Calculations on tin(IV) selenide (SnSe2) (space group R3m) (at 0.5 GPa) with DFT-LDA yield a D(E) averaged from about 0.2 eV below to about 0.2 eV above EF of 0.351 states/eV per atom and a ⟨vF⟩ of 5.616 10⁵ m/s.
With r2SCAN meta-GGA, we obtain for LaGa6Al (space group P4/mmm) (+3% uniaxial strain along [110], other dimensions held) (remark: doubtful) a D(E) averaged from about 0.2 eV below to about 0.2 eV above EF of 0.357 states/eV per atom and an energy relative to the unstrained structure of 3.879 meV/atom.
Calculations on the (10-10) face of D019 TiCo3 (8.7 Å film) with DFT (PBEsol) (remark: doubtful) yield a D(E) averaged from about 0.2 eV below to about 0.2 eV above EF of 1.322 states/eV per atom and a spin polarisation of the electronic states near the Fermi level of -57.60 %.
With HSE06 hybrid DFT, we obtain for Am4AsP3 (space group Pm-3m) a D(E) averaged from about 0.2 eV below to about 0.2 eV above EF of 0.842 states/eV per atom, a spin polarisation of the electronic states near the Fermi level of 96.39 % and a maximum site-projected spin moment of 5.995 Bohr magnetons.